Task: estimate the r²SCAN result for K1 La1 O2 (R-3m, No. 166).
Answer: Cv (T = 50 K) 22.0 J/(mol K), Cv (T = 100 K) 52.0 J/(mol K), Cv (T = 200 K) 80.4 J/(mol K), Cv (T = 298 K) 89.6 J/(mol K), Cv (T = 600 K) 97.2 J/(mol K) and Cv (T = 1000 K) 98.8 J/(mol K)

Task: estimate the r2SCAN+U result for NdCrO3 (Pnma).
Answer: Cv (T = 50 K) 13.0 J/(mol K), Cv (T = 100 K) 36.5 J/(mol K), Cv (T = 200 K) 75.5 J/(mol K), Cv (T = 298 K) 96.0 J/(mol K), Cv (T = 600 K) 116.0 J/(mol K) and Cv (T = 1000 K) 121.5 J/(mol K)

Task: estimate the r2SCAN+rVV10 result for Ag3 Cs1 Pr2 Te5 (Cmcm, No. 63).
Answer: Cv (T = 50 K) 165 J/(mol K), Cv (T = 100 K) 236 J/(mol K), Cv (T = 200 K) 264 J/(mol K), Cv (T = 298 K) 270 J/(mol K), Cv (T = 600 K) 273 J/(mol K) and Cv (T = 1000 K) 274 J/(mol K)

Q: What does r²SCAN give for double perovskite Ca<sub>2</sub>ScOsO<sub>6</sub>?
A: The Cv (T = 50 K) is 23 J/(mol K), the Cv (T = 100 K) is 77 J/(mol K), the Cv (T = 200 K) is 156 J/(mol K), the Cv (T = 298 K) is 195 J/(mol K), the Cv (T = 600 K) is 233 J/(mol K) and the Cv (T = 1000 K) is 243 J/(mol K).